First-principles data

CaCs2H4 (space group I4/mmm)
functional: r2SCAN
ν of the strongest IR band: 503 1/cm
maximum IR mode intensity: 3979 km/mol
sum of IR intensities: 12234 km/mol
highest longitudinal-optic (LO) polar mode frequency: 1104 1/cm

Hf2TiNbN4 (space group I-4m2)
functional: r2SCAN
remark: the magnetic order is undecided
net magnetization: 0.00 μB/atom

GaTi4O2S (space group P-6m2)
functional: TM
mean atomic volume: 12.4 Å^3/atom

NiMnLaGe2 (space group I-4m2)
functional: r2SCAN
CIE L*: 75
CIELAB a* (+ red, − green): -1
CIELAB yellow-blue coordinate b*: 1
C* (CIELAB color): 1